Ir3Na3S5Se (Cm) was studied in PET-OMAD-S (machine-learned potential), where its conventional cell volume (24 atoms) equals 429.5 Å³ and its volume per atom equals 17.90 Å³.
Within r²SCAN+U, Ba2MoO6Sm (C2/m) is found to have a unit cell volume of 307.6 Å³ and a number of formula units Z of 2.
IrRu (I41/amd) was studied in PET-MAD-S 1.6 (machine-learned potential), where its unit cell volume (8 atoms) equals 111.3 Å³.
Ba2MnFeO6 (R-3m) was studied in r2SCAN, where its unit-cell volume (hexagonal axes) equals 771.6 Å³ and its number of atoms in the cell equals 60.
GaInNi4Ti2 (P4/mmm) was studied in HSEsol (remark: doubtful: it relaxed to a cell whose proportions differ from the given one's by over 8%), where its unit cell volume equals 103.6 Å³ and its number of formula units Z equals 1.
gadolinium monosilicide (GdSi) (Pnma) was studied in PBE, where its unit cell volume equals 179.1 Å³, its number of formula units Z equals 4 and its volume per atom equals 22.39 Å³.
Ni3O5Zr (Cmcm) was studied in r²SCAN+U, where its volume of the conventional unit cell (Z = 4) equals 355.0 Å³.
Within PBE, Hf2Mo5N7 (C2/m) is found to have a cell volume (Z = 2) of 304.5 Å³.
Cd2RuTa3 (P4/mmm) was studied in LDA, where its unit cell volume (Z = 1) equals 102.8 Å³ and its volume per atom equals 17.13 Å³.
BIn3O6 (Cm) was studied in r2SCAN, where its unit cell volume equals 241.8 Å³ and its number of formula units Z equals 2.
Within r2SCAN, Rh6Sn6Sr (Immm) is found to have a unit-cell volume (26 atoms) of 485.2 Å³ and a volume per atom of 18.66 Å³.
Within PBE, Pd (Fm-3m) is found to have a unit cell volume (4 atoms) of 61.18 Å³.